CdCl2-type manganese dichloride by r²SCAN+U+rVV10 -> net magnetization 0.00 Bohr magnetons per atom
Y3GaS (Cmcm) by r²SCAN+rVV10 -> net magnetization 0.11 Bohr magnetons per atom
RbV2S2O (P4/mmm) by HSE06 -> net magnetization 0.00 Bohr magnetons per atom
MgBe2As2 (P-3m1) by r²SCANh -> net magnetization 0.00 Bohr magnetons per atom
Ni2AuHg2ZnGa (I4mm) by r²SCAN -> net magnetization 0.00 Bohr magnetons per atom
SmBiMoO5 (P-1) by r²SCAN+rVV10 (remark: 4f moments left out) -> net magnetization 0.01 Bohr magnetons per atom
Ir3Ga4Ge3 (Im-3m) by r²SCAN -> net magnetization 0.00 Bohr magnetons per atom
K2Cd6Te7 (P42nm) by r²SCAN+rVV10 -> net magnetization 0.00 Bohr magnetons per atom
2H-CuAlO2 (P63/mmc) by r²SCAN -> net magnetization 0.00 Bohr magnetons per atom
ScB3 (P6/mmm) by r²SCAN -> net magnetization 0.00 Bohr magnetons per atom
Fe3Cd (Pm-3n) by PBEsol -> net magnetization 1.78 Bohr magnetons per atom
HfV6Rh (P21/m) by r²SCAN -> net magnetization 0.00 Bohr magnetons per atom